Computed values

crystal  functional  remark  computed lower sheet's gap [eV]  computed upper sheet's gap [eV]
2D heterostructure SnSb2Te4/BiBrTe  HSE06 with r²SCAN's spin-orbit shift  -  1.41  0.585
2D heterostructure BiOCl/WSeS  HSE06 with r²SCAN's spin-orbit shift  -  1.90  3.51
2D heterostructure LaOCl/BiTeI  HSE06 with r²SCAN's spin-orbit shift  -  1.17  5.90
2D heterostructure HfNCl/GeSe  HSE06 with r²SCAN's spin-orbit shift  -  1.82  3.37
2D heterostructure WSSe/PtSTe  HSE06 with r²SCAN's spin-orbit shift  -  1.23  1.90
WS2 on PdSe2  HSE06 with r²SCAN's spin-orbit shift  -  2.25  2.04
2D heterostructure PtSeTe/HfSe2  HSE06 with r²SCAN's spin-orbit shift  unreliable, as it has next to no gap  1.13  1.13
2D heterostructure PtTeSe/MoSSe  HSE06 with r²SCAN's spin-orbit shift  -  1.94  1.13
2D heterostructure W0.25Mo0.75Se2/PtSeTe  HSE06 with r²SCAN's spin-orbit shift  -  1.13  1.78
2D heterostructure ZrS2/PtSeS  HSE06 with r²SCAN's spin-orbit shift  -  2.11  1.98
2D heterostructure PtSTe/PtS2  HSE06 with r²SCAN's spin-orbit shift  -  2.621  1.230
HfSe2 on Mo0.25W0.75Te2  HSE06 with r²SCAN's spin-orbit shift  unreliable, as it has next to no gap  1.22  1.13
2D heterostructure SnSe2/MoSi2N4  HSE06 with r²SCAN's spin-orbit shift  -  2.396  1.452
2D heterostructure W0.5Mo0.5S2/WSeTe  HSE06 with r²SCAN's spin-orbit shift  -  1.49  2.05
2D heterostructure MoTeS/SbI3  HSE06 with r²SCAN's spin-orbit shift  -  2.416  1.490
HfNBr on GaS  HSE06 with r²SCAN's spin-orbit shift  -  3.297  2.972
2D heterostructure In2Se3-oct/MoO3  HSE06 with r²SCAN's spin-orbit shift  unreliable, as it has next to no gap  3.037  1.504